Simulation summary

Formula	Symmetry	Functional	Volume of the conventional unit cell [Å³]	Number of formula units Z
Hf4RhZn	#123	DFT-PBEsol	111.6	1